First-principles data

crystal  space group  method  superconducting transition temperature for μ* = 0.10 without 4f moments [K]  superconducting transition temperature for μ* = 0.16 without 4f moments [K]
ErNi4As2  P42/mnm  r2SCAN  0.00  0.00